Simulation summary

We ran r2SCAN meta-GGA on MgAg5Ga6 in C2/m, no. 12 and found that its Re εr at 633 nm wavelength is -20 and its imaginary relative permittivity (2nk) at 633 nm is 17.
We ran r2SCAN meta-GGA on ZnGa8Al2 in C2/m, no. 12 and found that its Re εr at 633 nm wavelength is -49 and its imaginary relative permittivity (2nk) at 633 nm is 27.
When TaW4Cr in P4/mmm, no. 123 is calculated with r2SCAN meta-GGA, the Re εr at 633 nm wavelength is 0.60 and the imaginary relative permittivity (2nk) at 633 nm is 24.
When HfCu2Zn3 in P6/mmm is calculated with r2SCAN meta-GGA, the Re εr at 633 nm wavelength is -6.7 and the imaginary relative permittivity (2nk) at 633 nm is 16.
When HfRhIn in Cmcm, no. 63 is calculated with r2SCAN meta-GGA, the Re εr at 633 nm wavelength is -0.26 and the imaginary relative permittivity (2nk) at 633 nm is 21.
When Sn6SbTe3S2 in C2/m, no. 12 is calculated with r²SCAN+rVV10, the Re εr at 633 nm wavelength is -5.2 and the imaginary relative permittivity (2nk) at 633 nm is 47.
When Co2RuGa4 in I4/mmm, no. 139 is calculated with r2SCAN meta-GGA, the Re εr at 633 nm wavelength is -7.1 and the imaginary relative permittivity (2nk) at 633 nm is 17.
When Y6P3TeS2 in C2/m, no. 12 is calculated with r2SCAN meta-GGA, the Re εr at 633 nm wavelength is 2.4 and the imaginary relative permittivity (2nk) at 633 nm is 1.7.
We ran r2SCAN meta-GGA on Pd2Cu2Au3 in C2/m and found that its Re εr at 633 nm wavelength is -8.0 and its imaginary relative permittivity (2nk) at 633 nm is 15.
We ran r2SCAN meta-GGA on CaAgO2 in C2/m, no. 12 and found that its Re εr at 633 nm wavelength is 1.3 and its imaginary relative permittivity (2nk) at 633 nm is 7.2.
We ran r2SCAN meta-GGA on Ta3W in Immm and found that its Re εr at 633 nm wavelength is -0.21 and its imaginary relative permittivity (2nk) at 633 nm is 15.
We ran r2SCAN meta-GGA on MgZr2Rh2 in Immm, no. 71 and found that its Re εr at 633 nm wavelength is 1.7 and its imaginary relative permittivity (2nk) at 633 nm is 18.
When Heusler Au2ZrIn in Fm-3m, no. 225 is calculated with r2SCAN meta-GGA, the Re εr at 633 nm wavelength is -1.3 and the imaginary relative permittivity (2nk) at 633 nm is 26.
We ran r2SCAN meta-GGA on Sr2ZnIn8 in P4/mmm, no. 123 and found that its Re εr at 633 nm wavelength is -22 and its imaginary relative permittivity (2nk) at 633 nm is 16.
When Ti2CrIr2AgAl2 in P-4m2, no. 115 is calculated with r2SCAN meta-GGA, the Re εr at 633 nm wavelength is 9.8 and the imaginary relative permittivity (2nk) at 633 nm is 23.
We ran r2SCAN meta-GGA on La4Pd12In in Im-3m, no. 229 and found that its Re εr at 633 nm wavelength is 8.4 and its imaginary relative permittivity (2nk) at 633 nm is 18.
When Zr2IrCu in Pmc21 is calculated with r2SCAN meta-GGA, the Re εr at 633 nm wavelength is 1.3 and the imaginary relative permittivity (2nk) at 633 nm is 23.
We ran r2SCAN meta-GGA on Fe13Si3 in Pm-3m, no. 221 and found that its imaginary relative permittivity (2nk) at 633 nm is 25.
We ran r2SCAN meta-GGA on PtCuAl4 in P4/mmm, no. 123 and found that its Re εr at 633 nm wavelength is -12 and its imaginary relative permittivity (2nk) at 633 nm is 4.7.
We ran r2SCAN meta-GGA on BaAuGe3 in I4mm, no. 107 and found that its Re εr at 633 nm wavelength is -1.3 and its imaginary relative permittivity (2nk) at 633 nm is 23.
We ran r²SCAN+rVV10 on Laves phase CsBi2 and found that its Re εr at 633 nm wavelength is -11 and its imaginary relative permittivity (2nk) at 633 nm is 2.9.
When SrRh2As2 in I4/mmm is calculated with r2SCAN meta-GGA, the Re εr at 633 nm wavelength is 2.5 and the imaginary relative permittivity (2nk) at 633 nm is 12.
When Sc3PdZn2 in P-3m1, no. 164 is calculated with r2SCAN meta-GGA, the Re εr at 633 nm wavelength is -1.4 and the imaginary relative permittivity (2nk) at 633 nm is 11.
When Li2SrZn2Ge2 in R-3m is calculated with r2SCAN meta-GGA, the Re εr at 633 nm wavelength is 13 and the imaginary relative permittivity (2nk) at 633 nm is 12.